Calculated properties

## two-layer pseudowollastonite (CaSiO3) (space group C2/c)
HSE06 hybrid DFT results
calculated Eg (direct): 6.58 eV